Simulation summary

Mg₅NiIn (space group P4/mmm, #123) | GGA-PBEsol | cell volume V (7 atoms): 141.3 Å³
PdAg (space group P-6m2, #187) | EAM (force field) | cell volume V: 31.55 Å³ | number of atoms in the cell: 2 | volume per atom: 15.77 Å³